First-principles data

Q: What does r2SCAN give for Sr2AlSnS5 in Cmc21?
A: The convex hull distance ΔE$_{hull}$ is 68 meV per atom, the cohesive energy per atom is 4.36 eV per atom, the Fermi-level density of states is 0.30 per eV per atom, the unrenormalised electronic heat capacity coefficient is 6.39 mJ/(mol K²), the crystallographic density D$_{x}$ is 3.72 g/cm3 and the formation enthalpy with spin-orbit coupling is -1.561 eV per atom.

Task: estimate the r2SCAN result for Pd4Cu4Ag in P-1.
Answer: convex hull distance ΔE$_{hull}$ 47 meV per atom, cohesive energy per atom 3.94 eV per atom, Fermi-level density of states 0.31 per eV per atom, unrenormalised electronic heat capacity coefficient 6.66 mJ/(mol K²) and crystallographic density D$_{x}$ 10.57 g/cm3

Q: What does r2SCAN give for cubic Ca-Pb compound CaPb$_{3}$ in Pm-3m?
A: The convex hull distance ΔE$_{hull}$ is 0.0 meV per atom, the cohesive energy per atom is 3.04 eV per atom, the Fermi-level density of states is 0.26 per eV per atom, the unrenormalised electronic heat capacity coefficient is 2.44 mJ/(mol K²), the crystallographic density D$_{x}$ is 9.26 g/cm3 and the formation enthalpy with spin-orbit coupling is -0.419 eV per atom.

Task: estimate the r2SCAN+rVV10 result for monoclinic Eu$_{11}$Cd$_{6}$Sb$_{12}$ (europium cadmium antimonide) in C2/m.
Answer: convex hull distance ΔE$_{hull}$ 0.0 meV per atom, cohesive energy per atom 3.32 eV per atom, Fermi-level density of states 0.16 per eV per atom, unrenormalised electronic heat capacity coefficient 11.0 mJ/(mol K²), crystallographic density D$_{x}$ 7.23 g/cm3 and formation enthalpy with spin-orbit coupling -0.979 eV per atom

Task: estimate the r2SCAN result for SrPd2As in Pnma.
Answer: convex hull distance ΔE$_{hull}$ 62 meV per atom, cohesive energy per atom 4.04 eV per atom, Fermi-level density of states 0.45 per eV per atom, unrenormalised electronic heat capacity coefficient 4.24 mJ/(mol K²) and crystallographic density D$_{x}$ 7.79 g/cm3

Task: estimate the r2SCAN result for orthorhombic Sc$_{7}$AsS$_{5}$ in Cmcm.
Answer: convex hull distance ΔE$_{hull}$ 9 meV per atom, cohesive energy per atom 5.41 eV per atom, Fermi-level density of states 0.50 per eV per atom, unrenormalised electronic heat capacity coefficient 15.5 mJ/(mol K²) and crystallographic density D$_{x}$ 3.81 g/cm3

Task: estimate the r2SCAN result for monoclinic Ni$_{3}$RuB$_{2}$ (nickel ruthenium boride) in C2/m.
Answer: convex hull distance ΔE$_{hull}$ 80 meV per atom, cohesive energy per atom 5.64 eV per atom, Fermi-level density of states 0.67 per eV per atom, unrenormalised electronic heat capacity coefficient 9.48 mJ/(mol K²) and crystallographic density D$_{x}$ 8.86 g/cm3

Task: estimate the r2SCAN result for monoclinic Au-Zn-Ga compound Au$_{6}$ZnGa$_{2}$ in C2/m.
Answer: convex hull distance ΔE$_{hull}$ 79 meV per atom, cohesive energy per atom 3.17 eV per atom, Fermi-level density of states 0.26 per eV per atom, unrenormalised electronic heat capacity coefficient 5.49 mJ/(mol K²), crystallographic density D$_{x}$ 13.59 g/cm3 and formation enthalpy with spin-orbit coupling -0.092 eV per atom

Task: estimate the r2SCAN result for cubic Pb$_{4}$Os$_{6}$O$_{19}$ (lead osmium oxide) in I23.
Answer: convex hull distance ΔE$_{hull}$ 2 meV per atom, cohesive energy per atom 5.15 eV per atom, Fermi-level density of states 0.12 per eV per atom, unrenormalised electronic heat capacity coefficient 8.4 mJ/(mol K²), crystallographic density D$_{x}$ 9.66 g/cm3 and formation enthalpy with spin-orbit coupling -1.175 eV per atom

Q: What does r2SCAN give for tetragonal Ba-Cu compound Ba$_{3}$Cu in P4/mmm?
A: The convex hull distance ΔE$_{hull}$ is 69 meV per atom, the cohesive energy per atom is 2.45 eV per atom, the Fermi-level density of states is 0.71 per eV per atom, the unrenormalised electronic heat capacity coefficient is 6.72 mJ/(mol K²) and the crystallographic density D$_{x}$ is 4.26 g/cm3.

Task: estimate the r2SCAN result for tetragonal Ni-Pd-Pt compound NiPdPt$_{4}$ in P4/mmm.
Answer: convex hull distance ΔE$_{hull}$ 13 meV per atom, cohesive energy per atom 5.32 eV per atom, Fermi-level density of states 1.08 per eV per atom, unrenormalised electronic heat capacity coefficient 15.30 mJ/(mol K²), crystallographic density D$_{x}$ 18.02 g/cm3 and formation enthalpy with spin-orbit coupling -0.066 eV per atom

Q: What does r2SCAN give for orthorhombic Zr-Zn-In compound Zr$_{2}$ZnIn$_{5}$ in Pbam?
A: The convex hull distance ΔE$_{hull}$ is 35 meV per atom, the cohesive energy per atom is 3.42 eV per atom, the Fermi-level density of states is 0.34 per eV per atom, the unrenormalised electronic heat capacity coefficient is 6.32 mJ/(mol K²) and the crystallographic density D$_{x}$ is 8.06 g/cm3.

Q: What does r2SCAN give for hexagonal Y-Fe compound YFe$_{3}$ in P6$_{3}$/mmc?
A: The convex hull distance ΔE$_{hull}$ is 28 meV per atom, the cohesive energy per atom is 4.52 eV per atom, the Fermi-level density of states is 0.53 per eV per atom, the unrenormalised electronic heat capacity coefficient is 4.96 mJ/(mol K²) and the crystallographic density D$_{x}$ is 6.74 g/cm3.

Task: estimate the r2SCAN+U result for orthorhombic MnRhO$_{4}$ (manganese rhodium oxide) in Cmmm.
Answer: convex hull distance ΔE$_{hull}$ 35 meV per atom, Fermi-level density of states 0.30 per eV per atom, unrenormalised electronic heat capacity coefficient 4.20 mJ/(mol K²) and crystallographic density D$_{x}$ 6.21 g/cm3

Q: What does r2SCAN give for Ni6ZnSb in P-6m2?
A: The convex hull distance ΔE$_{hull}$ is 24 meV per atom, the cohesive energy per atom is 4.10 eV per atom, the Fermi-level density of states is 0.63 per eV per atom, the unrenormalised electronic heat capacity coefficient is 11.92 mJ/(mol K²), the crystallographic density D$_{x}$ is 9.49 g/cm3 and the formation enthalpy with spin-orbit coupling is -0.102 eV per atom.

Task: estimate the r2SCAN result for hexagonal CoNb$_{3}$Se$_{6}$ (cobalt niobium selenide) in P6$_{3}$22.
Answer: convex hull distance ΔE$_{hull}$ 2 meV per atom, cohesive energy per atom 4.85 eV per atom, Fermi-level density of states 0.39 per eV per atom, unrenormalised electronic heat capacity coefficient 9.1 mJ/(mol K²) and crystallographic density D$_{x}$ 6.74 g/cm3